Calculated properties

With revTPSS, we obtain for Au₂HfAl [Fm3̄m] a cell volume V of 279.5 Å³, a number of atoms in the cell of 16 and a volume per atom of 17.47 Å³.